Computed values

Within r²SCAN+rVV10, monoclinic Be2(AsO4)(OH)·2H2O [#14] is found to have a unit cell volume of 571.8 Å³ and a number of formula units Z of 4. rhombohedral Zr5Se8 [#166] was studied in vdW-DF3-opt2, where its unit cell volume (hexagonal axes) equals 909.7 Å³, its number of formula units Z equals 3 and its volume per atom equals 23.33 Å³. Within r²SCAN, tetragonal AgMg2AlSe4 [#121] is found to have a unit-cell volume (Z = 2) of 407.5 Å³. IrPt [P-6m2] was studied in GGA-PBEsol, where its unit-cell volume (Z = 1) equals 29.23 Å³. Within B3LYP, tetragonal ScAg2 [#139] is found to have a cell volume V (Z = 2) of 117.4 Å³. Within PET-OMat-S (machine-learned potential), K2NiF4-type potassium tetrafluoromanganate(II) is found to have a volume of the unit cell (Z = 2) of 242.2 Å³. orthorhombic CrNi5 [#38] was studied in GGA-PBEsol, where its unit cell volume equals 125.2 Å³ and its number of formula units Z equals 2. Within vdW-DF2, hexagonal AuCu [#187] is found to have a unit cell volume (Z = 1) of 34.66 Å³. rock-salt yttrium nitride [#225] was studied in DFT-LDA, where its volume of the unit cell equals 111.4 Å³ and its number of formula units Z equals 4. tetragonal Cs2Sr2Cl3I3 [#115] was studied in PET-OMAD-S (machine-learned potential), where its unit cell volume equals 431.5 Å³, its number of formula units Z equals 1 and its volume per atom equals 43.15 Å³. tetragonal Ca4Zn [#87] was studied in HSEsol, where its unit-cell volume equals 351.8 Å³, its number of atoms in the cell equals 10 and its volume per atom equals 35.18 Å³. Within r²SCAN, Cs2NaFeF6 [Fm-3m] is found to have a unit cell volume (Z = 4) of 662.3 Å³. Within r²SCAN, monoclinic TaW2N3 [#8] is found to have a cell volume V (Z = 2) of 124.4 Å³. orthorhombic Y2FeNiAl4 [#38] was studied in r²SCAN, where its unit cell volume equals 289.3 Å³, its number of formula units Z equals 2 and its volume per atom equals 18.08 Å³. Within GGA-PBE, cubic BaCaYBiO6 [#216] is found to have a cell volume (Z = 4) of 631.5 Å³. Within GGA-PBEsol, W [Fm-3m] is found to have a conventional cell volume of 64.02 Å³ and a number of atoms in the cell of 4. Fr2Na3BrCl4 [Cm] was studied in r²SCAN, where its cell volume V equals 642.3 Å³, its number of atoms in the cell equals 20 and its volume per atom equals 32.11 Å³. Within MACE-MPA-0 (machine-learned potential), Pb2Ti3O8 [C2/m] is found to have a unit cell volume of 367.0 Å³ and a number of atoms in the cell of 26. Within r²SCAN, NaCaBO3 [P63/mmc] is found to have a volume of the unit cell (Z = 2) of 155.3 Å³. hexagonal Mg3Ir2RhSi3 [#189] was studied in SG4, where its unit cell volume equals 130.3 Å³, its number of atoms in the cell equals 9 and its volume per atom equals 14.48 Å³. Within r²SCAN, alpha′-Ag3In [#221] is found to have a conventional cell volume (Z = 1) of 73.33 Å³. tetragonal MgZn8 [#139] was studied in PET-OMat-S (machine-learned potential), where its cell volume V (18 atoms) equals 282.3 Å³ and its volume per atom equals 15.68 Å³. Within rev-vdW-DF2, Zr2Ta2Se7Te [Pm] is found to have a cell volume of 287.5 Å³ and a number of formula units Z of 1. monoclinic Hf2ZrS6 [#8] was studied in SOGGA, where its volume of the unit cell equals 385.7 Å³ and its number of formula units Z equals 2.